{"formula": "Al₂CN", "sg": "#115", "xc": "DFT-r2SCAN", "net magnetic moment [μB/formula unit]": 0.00}
{"formula": "NaCl-type uranium monoantimonide", "xc": "DFT-HSE06", "remark": "another spin order may be lower", "net magnetic moment [μB/formula unit]": 2.87}